First-principles data

| crystal | symmetry | functional | elastic constant (C11) [GPa] | elastic constant (C12) [GPa] | elastic constant (C13) [GPa] | elastic constant (C33) [GPa] | elastic constant (C44) [GPa] | elastic constant (C14) [GPa] |
|---|---|---|---|---|---|---|---|---|
| zirconium carbide Zr3C | R-3m, #166 | r²SCAN | 245 | 69.4 | 55.4 | 188 | 19.2 | 8.2 |